At the r2SCAN level, trigonal NbNi2P2 [P-3m1] shows an energy above hull of 6 meV/atom, a cohesive energy of 5.26 eV/atom, a states at Fermi level of 0.60 per eV per atom, an unenhanced Sommerfeld coefficient of 7.10 mJ/(mol K²) and a density of 6.71 g/cm³.
According to r2SCAN, tetragonal Rh4SbZn3 [I4/mmm] has an energy above hull of 0.0 meV/atom, a cohesive energy of 4.10 eV/atom, a states at Fermi level of 0.18 per eV per atom, an unenhanced Sommerfeld coefficient of 3.36 mJ/(mol K²), a density of 10.73 g/cm³ and a formation energy with spin-orbit coupling of -0.505 eV/atom.
At the r2SCAN+rVV10 level, Ba6IrO2 [C2/c] shows an energy above hull of 83 meV/atom, a cohesive energy of 4.24 eV/atom, a states at Fermi level of 0.46 per eV per atom, an unenhanced Sommerfeld coefficient of 9.72 mJ/(mol K²), a density of 4.54 g/cm³ and a formation energy with spin-orbit coupling of -1.262 eV/atom.
At the PET-MAD, harmonic, on a structure that the potential relaxed and DFT didn't level, orthorhombic N5TiZr3 [Cmcm] shows a ratio of the lowest phonon gap's upper edge to its lower (1 if there is no gap) by a learned potential of 1, a zero-point energy by a learned potential of 67.8 meV per atom and a vibrational entropy at 298 K by a learned potential of 157.5 J/(mol K).
At the r2SCAN level, BaAg2Al6 [P4/mmm] shows an energy above hull of 76 meV/atom, a cohesive energy of 3.38 eV/atom, a states at Fermi level of 0.29 per eV per atom, an unenhanced Sommerfeld coefficient of 6.21 mJ/(mol K²) and a density of 4.64 g/cm³.
At the PBEsol+DMFT level, monoclinic NbSi6TaV [P2] shows an electronic heat capacity coefficient γ of 11.079 mJ/(mol K²).
According to r2SCAN, cubic thorium dioxide (ThO2) [Fm-3m] has an isochoric heat capacity (50 K) of 10.8 J/(mol K), an isochoric heat capacity (100 K) of 27.3 J/(mol K), an isochoric heat capacity (200 K) of 50.7 J/(mol K), an isochoric heat capacity (298 K) of 61.5 J/(mol K), an isochoric heat capacity (600 K) of 71.1 J/(mol K) and an isochoric heat capacity (1000 K) of 73.5 J/(mol K). Experiment gives ThO2 (Fm-3m) a heat capacity of 62.1 J/(mol K) (300 K).
At the r2SCAN level, orthorhombic BO2TeY [Cmc21] shows an isochoric heat capacity (50 K) of 28.0 J/(mol K), an isochoric heat capacity (100 K) of 54.0 J/(mol K), an isochoric heat capacity (200 K) of 76.0 J/(mol K), an isochoric heat capacity (298 K) of 88.0 J/(mol K), an isochoric heat capacity (600 K) of 108.0 J/(mol K) and an isochoric heat capacity (1000 K) of 117.5 J/(mol K).
According to r2SCAN, cubic CoFeMnV [F-43m] has an energy above hull of 19 meV/atom, a cohesive energy of 4.53 eV/atom, a states at Fermi level of 0.30 per eV per atom, an unenhanced Sommerfeld coefficient of 2.88 mJ/(mol K²) and a density of 7.43 g/cm³.
According to r2SCAN, Ho3Cu3Sb4 [I-43d] has a vibrational entropy (50 K) of 52 J/(mol K), a vibrational entropy (100 K) of 155 J/(mol K), a vibrational entropy (200 K) of 304 J/(mol K), a vibrational entropy (298 K) of 398 J/(mol K), a vibrational entropy (600 K) of 570 J/(mol K) and a vibrational entropy (1000 K) of 696 J/(mol K).
According to r2SCAN, quasi-harmonic to first order, at constant pressure, with the electrons' part, if any, orthorhombic B4WY [Pbam] has a heat capacity at constant pressure at 300 K by r2SCAN of 99.0 J/(mol K).
According to r2SCAN+rVV10, trigonal BrI7Sc3 [P3m1] has an energy above hull of 15 meV/atom, a cohesive energy of 3.66 eV/atom, a states at Fermi level of 0.38 per eV per atom, an unenhanced Sommerfeld coefficient of 9.9 mJ/(mol K²), a density of 4.71 g/cm³ and a formation energy with spin-orbit coupling of -1.435 eV/atom.
At the PBEsol level, L12 Ir3Sc shows a lowest optical phonon at the zone centre (negative if imaginary) of 129.9 cm⁻¹, a mean linear thermal expansion coefficient at 300 K of 7.783 10⁻⁶/K, a mean Grüneisen parameter at 300 K of 2.349, a heat capacity at constant pressure at 300 K of 98.88 J/(mol K) and an entropy at 298.15 K of 141.76 J/(mol K).
According to r2SCAN, harmonic, cubic NNb3Zn3 [Fd-3m] (element: N) has a ratio of the lowest phonon gap's upper edge to its lower (1 if there is no gap) by r2SCAN of 1.99, a zero-point energy by r2SCAN of 41.9 meV per atom, a vibrational entropy at 298 K by r2SCAN of 198.1 J/(mol K), a mean frequency of N's vibrations by r2SCAN of 528 cm⁻¹, a mean force constant of N by r2SCAN of 238 N/m and a root-mean-square displacement of N along one axis at 0 K by r2SCAN of 0.0508 Å.
At the PBEsol+DMFT level, cubic CoRu7 [Fm-3m] shows an electronic heat capacity coefficient γ of 24.280 mJ/(mol K²).
According to r2SCAN+rVV10, triclinic Ag2AsS4Te [P1] has an energy above hull of 81 meV/atom, a cohesive energy of 3.07 eV/atom, a states at Fermi level of 0.24 per eV per atom, an unenhanced Sommerfeld coefficient of 4.48 mJ/(mol K²), a density of 4.58 g/cm³ and a formation energy with spin-orbit coupling of -0.040 eV/atom.
According to r2SCAN, tetragonal Au2PbY2 [P42/mnm] has an energy above hull of 3 meV/atom, a cohesive energy of 4.45 eV/atom, a states at Fermi level of 0.28 per eV per atom, an unenhanced Sommerfeld coefficient of 3.35 mJ/(mol K²), a density of 10.82 g/cm³ and a formation energy with spin-orbit coupling of -0.892 eV/atom.
According to r2SCAN, orthorhombic NSb2Ti4 [Pbam] has an energy above hull of 80 meV/atom, a cohesive energy of 4.98 eV/atom, a states at Fermi level of 0.63 per eV per atom, an unenhanced Sommerfeld coefficient of 10.50 mJ/(mol K²), a density of 6.31 g/cm³ and a formation energy with spin-orbit coupling of -0.890 eV/atom.
At the r2SCAN+U level, cubic perovskite CoF3Tl shows an isochoric heat capacity (50 K) of 35.5 J/(mol K), an isochoric heat capacity (100 K) of 72.0 J/(mol K), an isochoric heat capacity (200 K) of 103.5 J/(mol K), an isochoric heat capacity (298 K) of 114.0 J/(mol K), an isochoric heat capacity (600 K) of 122.0 J/(mol K) and an isochoric heat capacity (1000 K) of 123.5 J/(mol K).
At the PBEsol+DMFT level, monoclinic Na2Ni3 [C2/m] shows an electronic heat capacity coefficient γ of 87.20 mJ/(mol K²).
According to r2SCAN+rVV10, orthorhombic As4Cd2Sn [Pnma] has a vibrational entropy (50 K) of 48.3 J/(mol K), a vibrational entropy (100 K) of 115.5 J/(mol K), a vibrational entropy (200 K) of 214.2 J/(mol K), a vibrational entropy (298 K) of 279.3 J/(mol K), a vibrational entropy (600 K) of 398.3 J/(mol K) and a vibrational entropy (1000 K) of 486.5 J/(mol K).
At the r2SCAN, harmonic, at constant volume level, orthorhombic sodium orthovanadate (Na3VO4) [Imma] shows a harmonic heat capacity at 298 K by r2SCAN of 156.0 J/(mol K). When Na3VO4 (phase not stated) is measured, the heat capacity is 164.85 J/(mol K) (298 K).
According to r2SCAN, tetragonal Ni4PdPt4 [I4/mmm] has an energy above hull of 56 meV/atom, a cohesive energy of 5.11 eV/atom, a states at Fermi level of 0.76 per eV per atom, an unenhanced Sommerfeld coefficient of 16.11 mJ/(mol K²), a density of 15.35 g/cm³ and a formation energy with spin-orbit coupling of -0.057 eV/atom.
According to r2SCAN, cubic H3NiYb [Pm-3m] has an energy above hull of 13 meV/atom, a cohesive energy of 3.28 eV/atom, a states at Fermi level of 0.43 per eV per atom, an unenhanced Sommerfeld coefficient of 5.15 mJ/(mol K²), a density of 9.20 g/cm³ and a formation energy with spin-orbit coupling of -0.544 eV/atom.
According to r2SCAN, CaSc2Au4In [R-3m] has an energy above hull of 106 meV/atom, a cohesive energy of 4.01 eV/atom, a states at Fermi level of 0.36 per eV per atom, an unenhanced Sommerfeld coefficient of 6.72 mJ/(mol K²), a density of 10.6 g/cm³ and a formation energy with spin-orbit coupling of -0.747 eV/atom.
According to r2SCAN, tetragonal Ag3La4 [I4/mmm] has an energy above hull of 62 meV/atom, a cohesive energy of 3.65 eV/atom, a states at Fermi level of 0.80 per eV per atom, an unenhanced Sommerfeld coefficient of 13.23 mJ/(mol K²) and a density of 7.03 g/cm³.
According to r2SCAN, tetragonal AsNaOPu [P4/nmm] has an energy above hull of 102 meV/atom, a cohesive energy of 4.31 eV/atom, a states at Fermi level of 0.43 per eV per atom, an unenhanced Sommerfeld coefficient of 4.08 mJ/(mol K²), a density of 7.85 g/cm³ and a formation energy with spin-orbit coupling of -1.817 eV/atom.
According to r2SCAN, tetragonal Nb2PdTi5 [I4/mmm] has an energy above hull of 70 meV/atom, a cohesive energy of 5.15 eV/atom, a states at Fermi level of 1.28 per eV per atom, an unenhanced Sommerfeld coefficient of 24.16 mJ/(mol K²) and a density of 6.58 g/cm³.
According to PBEsol+DMFT, hexagonal Bi2FeTa6 [P-62m] has an electronic heat capacity coefficient γ of 14.292 mJ/(mol K²).
According to harmonic phonons (r2SCAN, with PBEsol+U's Born charges), monoclinic Cu2NiO4Sn [P2/m] has a vibrational entropy at 298 K by r2SCAN of 176.8 J/(mol K), a harmonic heat capacity at 298 K by r2SCAN of 156.0 J/(mol K), a highest phonon at Γ without the LO shift by r2SCAN of 694 cm⁻¹, a most imaginary phonon (negative, or 0 if there is none) by r2SCAN of 0 cm⁻¹, a lowest optical phonon at Γ (negative if imaginary) by r2SCAN of 57 cm⁻¹ and a mean phonon frequency by r2SCAN of 332 cm⁻¹.
At the r2SCAN level, rhombohedral B12ClCs3H12 [R-3m] shows an isochoric heat capacity (50 K) of 101 J/(mol K), an isochoric heat capacity (100 K) of 134 J/(mol K), an isochoric heat capacity (200 K) of 199 J/(mol K), an isochoric heat capacity (298 K) of 297 J/(mol K), an isochoric heat capacity (600 K) of 484 J/(mol K) and an isochoric heat capacity (1000 K) of 585 J/(mol K).
According to r2SCAN, hexagonal ScY3 [P63/mmc] has an energy above hull of 23 meV/atom, a cohesive energy of 4.07 eV/atom, a states at Fermi level of 0.86 per eV per atom, an unenhanced Sommerfeld coefficient of 8.12 mJ/(mol K²) and a density of 4.12 g/cm³.